DFT results

1. double perovskite CoCa₂TeO₆: Boltzmann equation in r2SCAN+U (remark: without scattering by spins) lattice thermal conductivity anisotropy κ_max/κ_min at 300 K (r2SCAN+U, BTE) 1.17, lowest directional κ_L at 300 K (r2SCAN+U, phonon BTE) 4.81 W/m·K, average lattice thermal conductivity at 300 K (r2SCAN+U) 5.10 W/m·K